DFT results

crystal & symmetry & case & functional & remark & result \\
\hline
tetragonal W$_{3}$CrTa$_{4}$N$_{4}$ & I4mm & under biaxial strain of +3% in the (001) plane & DFT (LDA) & - & mean density of states in a window of roughly ±0.4 eV centred on E$_{F}$ 0.347 states/eV per atom \\
orthorhombic Ga$_{8}$Ho$_{3}$ (114) surface & Immm & - & DFT (r2SCAN) & - & surface energy per unit area 0.88 J m-2 \\
ABW-type AlCsSiO$_{4}$ & - & - & DFT (r2SCAN) & - & valence-band separation E$_{v1}$ − E$_{v2}$ 0.00 eV \\
Ag2TeS & C2 & - & DFT (r2SCAN) & - & unscreened plasma frequency 4.15 eV; √⟨v_F²⟩ 6.82 ×10⁵ m/s; bulk resistivity × electron mean free path 20.1 ×10⁻¹⁶ Ω m²; min. plasma freq. 2.57 eV; largest principal value of ω$_{p}$ 6.08 eV; resistivity × MFP along the best axis 9.73 ×10⁻¹⁶ Ω m² \\
In3AlAs4 & P-43m & Sn on In's site & DD-RSH-CAM & further charges may be stable & (0/+1) level relative to the valence band maximum 1.14 eV; (0/+1) level's depth below the conduction band minimum 0.00 eV \\
TiO2 & C2/m & on the lattice of HfO2 & DFT (PBEsol) & - & lowest optical-branch frequency at the BZ center (negative for an imaginary mode) -288.2 cm^-1 \\
amorphous SiO$_{2}$ covered by NiSb & - & - & DFT (r2SCAN) & a learned potential made the glass & effective workfunction Φ$_{eff}$ 4.579 eV; vacuum work function of the electrode cleaved from the insulator 4.509 eV; unrelaxed W$_{sep}$ 0.058 J m-2 \\
tetragonal Au$_{2}$YMg$_{2}$ (100) surface & I4/mmm & 6.1-Å-thick slab & DFT (PBEsol) & - & surface energy per unit area 1.05 J m-2 \\
scheelite zirconium germanate & - & antisite germanium on the zirconium sublattice (Ge$_{Zr}$) & hybrid DFT (HSE06) & further charges may be stable & (0/+4) level relative to the valence band maximum 1.09 eV; (0/+4) level's depth below the conduction band minimum 4.69 eV; (-2/0) level relative to the valence band maximum 3.65 eV; (-2/0) level's depth below the conduction band minimum 2.13 eV \\
rhombohedral TaSr$_{3}$NaO$_{6}$ & R$\bar{3}$c & at 600 kelvin & DFT (r2SCAN) & - & grain-interior phonon thermal conductivity parallel to a at 100 nm grain size 1.9 W/(m K); κ$_{L}$ ∥ b (within one 100 nm grain) 1.9 W/(m K); lattice thermal conductivity κ$_{L}$ of an individual 100 nm crystallite along the c axis 2.0 W/(m K) \\
orthorhombic Ga$_{4}$Sr$_{3}$ & Immm & - & DFT (r2SCAN) & - & Ga 4s orbital occupancy per atom 1.2; E$_{F}$-referenced center of mass of the occupied Ga 4s partial DOS -6.06 eV; Ga 4p orbital occupancy per atom 2.7; E$_{F}$-referenced center of mass of the occupied Ga 4p partial DOS -1.71 eV \\
tetragonal AlZn$_{2}$Fe$_{5}$ & I4/mmm & - & DFT (r2SCAN) & - & CIE 1976 lightness 82; CIELAB a* 0.00; colour coordinate b* 5; CIE 1976 a,b chroma 5 \\